{"compound": "TaTe₄", "space_group": "P4/mcc", "method": "PET-OMat-S (machine-learned potential)", "unit-cell volume (10 atoms) [Å³]": 299.9}
{"compound": "SrPt₂B", "space_group": "P6₂22", "method": "DFT-r2SCAN", "conventional cell volume [Å³]": 209.0, "number of formula units Z": 3}
{"compound": "SrTiN₂", "space_group": "P4/nmm", "method": "DFT-r2SCAN", "volume of the conventional unit cell [Å³]": 115.9, "number of atoms in the cell": 8, "volume per atom [Å³]": 14.49}
{"compound": "CaNiAs", "space_group": "I4₁md", "method": "DFT-r2SCAN", "volume of the unit cell [Å³]": 227.9, "number of atoms in the cell": 12, "volume per atom [Å³]": 18.99}
{"compound": "ScAuS₂", "space_group": "R-3m", "method": "DFT-r2SCAN", "volume of the unit cell (hexagonal axes, 12 atoms) [Å³]": 231.4, "volume per atom [Å³]": 19.28}
{"compound": "Ta2MoWSi2C6", "space_group": "Cm", "method": "DFT-HSE06", "unit cell volume [Å³]": 293.9, "number of formula units Z": 2}
{"compound": "TiP2O6F2", "space_group": "P-3m1", "method": "rev-vdW-DF2", "cell volume [Å³]": 141.3, "number of formula units Z": 1}
{"compound": "Mg₂In₂Pb", "space_group": "I4/mmm", "method": "DFT-r2SCAN", "unit cell volume [Å³]": 246.8, "number of atoms in the cell": 10}
{"compound": "Ag₃AuO₂", "space_group": "R-3m", "method": "r²SCAN+rVV10", "volume of the unit cell (hexagonal axes) [Å³]": 312.7, "number of formula units Z": 3, "volume per atom [Å³]": 17.37}
{"compound": "θ-TaN", "method": "SevenNet-0 (machine-learned potential)", "cell volume V (2 atoms) [Å³]": 21.89, "volume per atom [Å³]": 10.95}
{"compound": "2H-SiC", "space_group": "P6₃mc", "method": "r²SCAN-L", "cell volume V [Å³]": 41.32, "number of formula units Z": 2, "volume per atom [Å³]": 10.33}
{"compound": "Zr₂Nb₂CN", "space_group": "P3m1", "method": "DFT-r2SCAN", "cell volume (6 atoms) [Å³]": 91.20}
{"compound": "InBi₂O₄Br", "space_group": "P4/mmm", "method": "DFT-r2SCAN", "unit cell volume [Å³]": 135.2, "number of formula units Z": 1, "volume per atom [Å³]": 16.90}
{"compound": "Sc2GaP3", "space_group": "P-6m2", "method": "optB88-vdW", "unit cell volume (6 atoms) [Å³]": 113.9, "volume per atom [Å³]": 18.98}
{"compound": "hcp Pb", "space_group": "P6₃/mmc", "method": "DFT-PBEsol", "volume of the unit cell (2 atoms) [Å³]": 59.73}
{"compound": "HfTiN₂O", "space_group": "I4mm", "method": "PET-OMAD-S (machine-learned potential)", "unit cell volume [Å³]": 154.5, "number of atoms in the cell": 10}